We ran r2SCAN on tetragonal Zr$_{4}$CuSi in P4/mcc, No. 124 and found that its principal EFG component V$_{zz}$ at the Zr site is 5.82 ×10²¹ V/m², its η of the EFG at Zr is 0.47, its size of the Zr NMR quadrupolar coupling C$_{Q}$ is 24.8 MHz, its highest NQR transition frequency for Zr is 7.14 MHz, its principal EFG component V$_{zz}$ at the Cu site is 1.81 ×10²¹ V/m² and its η of the EFG at Cu is 0.00.
We ran HSE06 on monoclinic C$_{5}$H$_{5}$ClN$_{2}$ in P2$_{1}$/c, No. 14 and found that its theoretical minimum vertical gap between the valence and conduction bands is 4.06 eV and its theoretical SOC-corrected band gap is 3.88 eV.
We ran r2SCAN on tetragonal Sr$_{2}$Pd$_{4}$Ga$_{3}$Sb in P$\bar{4}$m2, No. 115 and found that its ε$_{1}$ at 633 nm is -13 and its imaginary part of the relative permittivity at 633 nm is 12.
We ran r2SCAN with HSE06 band edges on AlGaAs$_{2}$(001) covered by Rh$_{2}$Si (remark: this method failed a lab check: a barrier's change between two contacts on one III–V crystal; this method failed a lab check: a barrier's change between two nitrides or other such compounds on Si or Ge) and found that its φ$_{Bn}$ is 0.75 eV and its φ$_{Bp}$ is 0.99 eV.
When monoclinic Sr$_{9}$Cu$_{2}$Zn$_{4}$O$_{14}$ in C2/m, No. 12 is calculated with r2SCAN, the Sr-projected mean phonon frequency is 142 cm^-1, the Cu-projected mean phonon frequency is 182 cm^-1, the Zn-projected mean phonon frequency is 193 cm^-1 and the O-projected mean phonon frequency is 362 cm^-1.
When a (10$\bar{1}$0)-oriented surface of trigonal In$_{2}$Se$_{3}$ (diindium triselenide) in P$\bar{3}$m1, No. 164 (top layer Se (out of InSe), then In (out of InSe) and Se) is calculated with r2SCAN+rVV10, the outward relaxation of surface Se atoms relative to the slab center is 0.56 Å.
When tetragonal Zr$_{4}$TaGa$_{3}$ in I4/mcm, No. 140 is calculated with r2SCAN, the Zr 4d partial density of states at the Fermi level per eV per Zr atom is 0.90, the Ta 5d partial density of states at the Fermi level per eV per Ta atom is 0.71, the Ga 4s partial density of states at the Fermi level per eV per Ga atom is 0.012 and the Ga 4p partial density of states at the Fermi level per eV per Ga atom is 0.20.
When La3Al3Ge2 in Cmcm is calculated with r2SCAN, the theoretical band gap is 0.00 eV.
We ran r2SCAN on ErNiGeSi2 in Cmmm (remark: 4f levels left out) and found that its theoretical band gap is 0.00 eV.
When monoclinic Ba$_{2}$PtSiO$_{6}$ in C2/c, No. 15 is calculated with r2SCAN, the net magnetization is 0.00 μB per atom.
When CsRbNpF6 in P-31c is calculated with r2SCAN+U, the net magnetization is 0.16 T.
We ran PBEsol on orthorhombic Cu$_{2}$SiS$_{3}$ in Imm2, No. 44 and found that its Hill-averaged shear modulus G$_{H}$ is 37.46 GPa, its isotropic Young's modulus in the Voigt–Reuss–Hill (VRH) scheme is 99.21 GPa, its ν$_{VRH}$ is 0.324, its polycrystalline P-wave velocity is 5.945 km/s, its transverse elastic wave velocity in the polycrystal is 3.033 km/s and its Debye characteristic temperature from elastic data is 392.8 K.
We ran r2SCAN+rVV10 on rhombohedral Rb$_{3}$Sc$_{3}$HfSe$_{8}$ in R$\bar{3}$m, No. 166 (for T = 300 K) and found that its median phonon mean free path for heat conduction is 23 nm, its median velocity of the phonons responsible for heat conduction is 2.1 km/s and its median τ of heat-carrying phonons is 10 ps.
We ran EV93 on neutral tellurium on the sodium site in tetragonal Rb$_{5}$NaO$_{2}$Te in P4/mmm, No. 123 (36-site supercell) and found that its total spin moment m$_{s}$ of the cell is 1 μ_B and its maximum site-projected spin moment is 0.218 μ_B.
We ran PET-MAD, on structures that it relaxed and DFT didn't on a (210)-oriented surface of tetragonal MnCo$_{10}$Al$_{9}$ in I4/m, No. 87 (remark: on (210), nearest to Co) and found that its dissociation barrier of adsorbed N$_{2}$ (MLIP, on MLIP-relaxed structures) is 0.74 eV and its transition-state energy for N$_{2}$ dissociation (MLIP energies and geometries) is -0.08 eV.
We ran r2SCAN+rVV10 on an I4/mcm Ta$_{2}$Ni(110)/R$\bar{3}$m NaHF$_{2}$(01$\bar{1}$2) stack and found that its shortest film–substrate distance is 2.15 Å and its interfacial dipole shift is 2.01 eV.
When monoclinic Ba$_{2}$Cr$_{2}$Ti$_{4}$O$_{13}$ in C2/m, No. 12 is calculated with r2SCAN+U, the incompressibility is 142 GPa.
When monoclinic ordered Ba$_{0.5}$Ca$_{0.5}$N$_{2}$ in C2, No. 5 (+1.5% shear, axes [001] and [010]) is calculated with WC, the average DOS within approximately ±0.2 eV of the Fermi level is 0.441 states/eV per atom.
When tetragonal Li$_{2}$EuHfF$_{8}$ in I$\bar{4}$, No. 82 is calculated with r2SCAN shifted to the HSE06 gap, the RI at 589 nm (polarization ⊥ c) is 1.54 and the c-axis refractive index at 589 nm is 1.57.
We ran r2SCAN + spin-orbit coupling on tetragonal Ca$_{2}$ZnN$_{2}$ in I4/mmm, No. 139 (remark: The undoped crystal's own electrons and holes change the coefficient by 10 μV/K or more up to 10¹⁹ per cm³ at 900 K, and the second set's often at heavier doping and lower temperature too. Those values hang on the gap, and on giving electrons and holes the same relaxation time. r2SCAN usually makes a gap too narrow. HSE06 gives these bands a gap of 1.63 eV) and found that its intrinsic S at 600 K is 20 μV/K and its intrinsic S at 900 K is 9 μV/K.
When orthorhombic NbZnAl in Amm2, No. 38 is calculated with r2SCAN, the ε″ (interband, 3 eV) is 16 and the ε″ (interband, 5 eV) is 13.
We ran r2SCAN+U on monoclinic Na$_{3}$CoPd$_{3}$O$_{8}$ in C2/m, No. 12 and found that its formation energy relative to the convex hull is 62 meV per atom and its density is 5.47 g cm⁻³.
When Ti4Ni3Pd in R-3m is calculated with r2SCAN, the Ti 3d PDOS per atom integrated over occupied states is 2.9, the DOS-weighted average of E − E$_{F}$ over occupied Ti 3d states is -2.14 eV, the Ni 3d PDOS per atom integrated over occupied states is 8.8, the DOS-weighted average of E − E$_{F}$ over occupied Ni 3d states is -2.39 eV, the Pd 4d PDOS per atom integrated over occupied states is 9.2 and the DOS-weighted average of E − E$_{F}$ over occupied Pd 4d states is -4.27 eV.
We ran r2SCAN on tetragonal CdMoTeO$_{6}$ (cadmium telluromolybdate) in P$\bar{4}$2$_{1}$m, No. 113 and found that its ΔH$_{f}$ is -1.65 eV per atom.